First-principles data

Formula  Symmetry  Case  Method  Remark  Result  measured
ZnMnP2O7  P-1  -  r2SCAN+U  -  modulus of rigidity 50.6 GPa; E-modulus 134 GPa; transverse contraction ratio 0.33; mass per unit volume 4.01 g/cc; modulus of hydrostatic compression 127 GPa; universal anisotropy 0.97  -
CsClF6  R-3  +1.6% biaxial strain in the (0001) plane  PBEsol  without LO-TO splitting  highest optical phonon frequency at Γ 589 cm-1  -
LiCrGeO4  Imma  -  r2SCAN+U  -  E_above_hull 0.0 meV atom⁻¹; mass per unit volume 4.68 g/cc  LiCrGeO4 (spinel, Fd-3m): density = 4.72 g/cm³ (X-ray density)
Y2OSeF2  R-3m  -  HSE06  -  lowest zone-center optical phonon frequency (negative if imaginary) 69.46 cm-1  -
LaAlO3  R-3c  Ta migration by the interstitial mechanism, rhombohedral, charge +5  r2SCAN  In r2SCAN a form with the displaced host atom further from the guest, or the host further rearranged, lies up to 0.7 eV below the lowest compact form  E_mig for 3D diffusion 4.10 eV  -
Sr8RhSi2O14  C2  -  r2SCAN  without LO-TO splitting  highest optical phonon frequency at Γ 939 cm-1  -
Li4Fe3TeO12  P2  -  r2SCAN+U  -  electron DOS mass mde 12 mₑ; effective conduction band density of states (300 K) 9.9e+20 per cm³; energy offset of the next same-spin conduction band 0.03 eV; effective mass (holes) 11 mₑ; mdh* 9.7 mₑ; effective DOS Nv (T = 300 K) 7.5e+20 per cm³  -
Ce4Si3S12  R3c  -  r2SCAN  -  average Bader volume per Ce atom 20.2 Å3; average Bader volume per Si atom 5.5 Å3; average Bader volume per S atom 27.8 Å3  -
HgCrO4  Cmcm  electrons  r2SCAN+SOC  -  thermoelectric power (TEP) at 600 K with doping of 1e+18 per cubic centimetre -688 μV/K; thermoelectric power (TEP) at 600 K with doping of 1e+19 per cubic centimetre -490 μV/K; thermoelectric power (TEP) at 600 K with doping of 1e+20 per cubic centimetre -294 μV/K; thermoelectric power (TEP) at 600 K with doping of 1e+21 per cubic centimetre -124 μV/K  -
Cr4AlB6  Cmmm  -  r2SCAN  -  44 component of the elastic stiffness tensor in Voigt notation 175 GPa; 55 component of the elastic stiffness tensor in Voigt notation 194 GPa; 66 component of the elastic stiffness tensor in Voigt notation 189 GPa  -
NbNiSn  F-43m  (110) surface, 12.6 Å film  r2SCAN  -  DOS within ~0.2 eV of EF 0.596 states/eV per atom  -
SrAu2GaAl  P4/nmm  -  r2SCAN  -  optical absorption per unit volume of a small spherical particle in water between 400 and 700 nm 22 μm²/μm³; optical absorption per unit volume of a small spherical particle in water between 700 and 1350 nm 5.5 μm²/μm³  -